{"compound": "SrNiPuO6", "space_group": "C2/c", "method": "r²SCAN+U", "phonon cutoff frequency [cm-1]": 697, "arithmetic mean of the phonon frequencies [cm-1]": 328, "Debye temperature from the first moment of the phonon density of states [K]": 630, "largest frequency gap in the phonon band structure [cm-1]": 7, "zero-point energy [meV/atom]": 61.1, "specific heat cv at 298 K [J/(g K)]": 0.365}
{"compound": "IrAsS", "space_group": "Pca2_1", "method": "r2SCAN meta-GGA", "phonon free energy at 50 K [meV/atom]": 46, "phonon free energy at 100 K [meV/atom]": 45, "phonon free energy at 200 K [meV/atom]": 33, "phonon free energy at 298 K [meV/atom]": 12, "phonon free energy at 600 K [meV/atom]": -91, "phonon free energy at 1000 K [meV/atom]": -287}